Simulation summary

Task: estimate the PBEsol+SOC result for CaFe2Si2 in I4/mmm, no. 139 (remark: other calculations of this phase find no net moment).
Answer: magnetic moment 2.82 μB/formula unit